Compound; Symmetry; Functional; Result
Sc₃Hf₂NbN₆; No. 12; r2SCAN meta-GGA; "elastic modulus c44 185 GPa; elastic modulus c55 185 GPa; elastic modulus c66 176 GPa; elastic modulus c15 -21.1 GPa; elastic modulus c25 21.9 GPa; elastic modulus c35 2.6 GPa"
Na2GeSe3; P21/c; r2SCAN+rVV10; "elastic modulus c11 33.7 GPa; elastic modulus c12 6.9 GPa; elastic modulus c13 13.6 GPa; elastic modulus c22 39.0 GPa; elastic modulus c23 12.8 GPa; elastic modulus c33 41.5 GPa"
Sr5As3F; I4/mcm; r2SCAN+rVV10; "elastic modulus c11 80.0 GPa; elastic modulus c12 21.0 GPa; elastic modulus c13 27.1 GPa; elastic modulus c33 73.1 GPa; elastic modulus c44 23.1 GPa; elastic modulus c66 36.8 GPa"
La₄RhGa₁₂; No. 229; r2SCAN meta-GGA; "elastic modulus c11 141 GPa; elastic modulus c12 44.3 GPa; elastic modulus c44 53.7 GPa"
C10H13ClO2; P21; r2SCAN+rVV10; "elastic modulus c44 4.1 GPa; elastic modulus c55 5.0 GPa; elastic modulus c66 11.2 GPa; elastic modulus c15 -0.2 GPa; elastic modulus c25 -0.6 GPa; elastic modulus c35 0.9 GPa"
Y₃Zn₄Al₂; No. 12; r2SCAN meta-GGA; elastic modulus c46 -2.6 GPa
Hf2Pd3Pt; P4mm; r2SCAN meta-GGA; "elastic modulus c11 211 GPa; elastic modulus c12 190 GPa; elastic modulus c13 136 GPa; elastic modulus c33 272 GPa; elastic modulus c44 67.0 GPa; elastic modulus c66 105 GPa"
LaFe₂Al₈; No. 55; r2SCAN meta-GGA; "elastic modulus c44 89.0 GPa; elastic modulus c55 81.7 GPa; elastic modulus c66 69.1 GPa"
Sc₅MgGa₃; No. 193; r2SCAN meta-GGA; "elastic modulus c11 146 GPa; elastic modulus c12 60.5 GPa; elastic modulus c13 29.3 GPa; elastic modulus c33 147 GPa; elastic modulus c44 56.4 GPa"
CH₅NTeZn; No. 61; r2SCAN+rVV10; "elastic modulus c11 52.5 GPa; elastic modulus c12 6.2 GPa; elastic modulus c13 10.0 GPa; elastic modulus c22 17.6 GPa; elastic modulus c23 8.6 GPa; elastic modulus c33 50.5 GPa"
LaAu2(SO4)4; C2/m; r2SCAN meta-GGA; "elastic modulus c44 28.8 GPa; elastic modulus c55 22.6 GPa; elastic modulus c66 20.9 GPa; elastic modulus c15 14.9 GPa; elastic modulus c25 15.2 GPa; elastic modulus c35 17.3 GPa"
Sr₂AgP; No. 166; r2SCAN+rVV10; "elastic modulus c11 61.5 GPa; elastic modulus c12 18.0 GPa; elastic modulus c13 20.6 GPa; elastic modulus c33 34.8 GPa; elastic modulus c44 20.5 GPa; elastic modulus c14 7.8 GPa"
Cd2OS; Cm; r2SCAN meta-GGA; "elastic modulus c44 18.9 GPa; elastic modulus c55 17.8 GPa; elastic modulus c66 13.4 GPa; elastic modulus c15 0.1 GPa; elastic modulus c25 5.4 GPa; elastic modulus c35 -14.3 GPa"
Sr6CoRu2O12; C2/m; r2SCAN+U; "elastic modulus c11 202 GPa; elastic modulus c12 82.1 GPa; elastic modulus c13 79.3 GPa; elastic modulus c22 203 GPa; elastic modulus c23 82.7 GPa; elastic modulus c33 233 GPa"
Pd₂Pt₄Bi; No. 12; r2SCAN meta-GGA; "elastic modulus c11 283 GPa; elastic modulus c12 183 GPa; elastic modulus c13 146 GPa; elastic modulus c22 233 GPa; elastic modulus c23 166 GPa; elastic modulus c33 212 GPa"
MnFePt2; P4/mmm; r2SCAN meta-GGA; "elastic modulus c11 340 GPa; elastic modulus c12 81.4 GPa; elastic modulus c13 158 GPa; elastic modulus c33 293 GPa; elastic modulus c44 118 GPa; elastic modulus c66 67.7 GPa"
Rh3IrGe4; Pm; r2SCAN meta-GGA; "elastic modulus c11 350 GPa; elastic modulus c12 144 GPa; elastic modulus c13 136 GPa; elastic modulus c22 160 GPa; elastic modulus c23 158 GPa; elastic modulus c33 274 GPa"
Y4CoIn; F-43m; r2SCAN meta-GGA; "elastic modulus c11 87.2 GPa; elastic modulus c12 36.9 GPa; elastic modulus c44 29.3 GPa"
PbV2O6; Pnma; r2SCAN meta-GGA; "elastic modulus c44 46.3 GPa; elastic modulus c55 25.6 GPa; elastic modulus c66 49.0 GPa"
La5CoRe3O16; P-1; r2SCAN+U; "elastic modulus c11 234 GPa; elastic modulus c12 118 GPa; elastic modulus c13 120 GPa; elastic modulus c22 234 GPa; elastic modulus c23 123 GPa; elastic modulus c33 192 GPa"
Ti₂VTe₄; No. 8; r2SCAN meta-GGA; "elastic modulus c44 37.1 GPa; elastic modulus c55 28.0 GPa; elastic modulus c66 38.5 GPa; elastic modulus c15 -12.1 GPa; elastic modulus c25 8.5 GPa; elastic modulus c35 5.5 GPa"
Sc₃Zr; No. 44; r2SCAN meta-GGA; "elastic modulus c44 37.5 GPa; elastic modulus c55 39.1 GPa; elastic modulus c66 37.4 GPa"
Ag₆InGa₈; No. 148; r2SCAN meta-GGA; elastic modulus c15 2.2 GPa
LaRu₂Zn₂C; No. 123; r2SCAN meta-GGA; "elastic modulus c11 340 GPa; elastic modulus c12 106 GPa; elastic modulus c13 79.9 GPa; elastic modulus c33 231 GPa; elastic modulus c44 73.7 GPa; elastic modulus c66 101 GPa"
Ni10ZnP3; P-3m1; r2SCAN meta-GGA; "elastic modulus c11 307 GPa; elastic modulus c12 158 GPa; elastic modulus c13 171 GPa; elastic modulus c33 282 GPa; elastic modulus c44 62.9 GPa; elastic modulus c14 4.7 GPa"
Ti6BiSb; Amm2; r2SCAN meta-GGA; "elastic modulus c44 51.3 GPa; elastic modulus c55 33.6 GPa; elastic modulus c66 54.9 GPa"
TaTe₂Br₆; No. 2; r2SCAN+rVV10; "elastic modulus c45 -1.7 GPa; elastic modulus c46 0.0 GPa; elastic modulus c56 1.2 GPa"
HfMn2B2; I4/mmm; r2SCAN meta-GGA; "elastic modulus c11 300 GPa; elastic modulus c12 108 GPa; elastic modulus c13 103 GPa; elastic modulus c33 430 GPa; elastic modulus c44 163 GPa; elastic modulus c66 149 GPa"
YB2C; Pbam; r2SCAN meta-GGA; "elastic modulus c11 422 GPa; elastic modulus c12 98.8 GPa; elastic modulus c13 62.6 GPa; elastic modulus c22 533 GPa; elastic modulus c23 64.8 GPa; elastic modulus c33 305 GPa"
ZrSbSe4; C2/m; r2SCAN+rVV10; "elastic modulus c44 35.7 GPa; elastic modulus c55 10.9 GPa; elastic modulus c66 6.0 GPa; elastic modulus c15 0.0 GPa; elastic modulus c25 -0.2 GPa; elastic modulus c35 -15.0 GPa"
HfPdIn; No. 190; r2SCAN meta-GGA; "elastic modulus c11 226 GPa; elastic modulus c12 104 GPa; elastic modulus c13 109 GPa; elastic modulus c33 182 GPa; elastic modulus c44 84.9 GPa"
Cr₂Rh₉Cu; No. 123; r2SCAN meta-GGA; "elastic modulus c11 362 GPa; elastic modulus c12 182 GPa; elastic modulus c13 177 GPa; elastic modulus c33 362 GPa; elastic modulus c44 168 GPa; elastic modulus c66 172 GPa"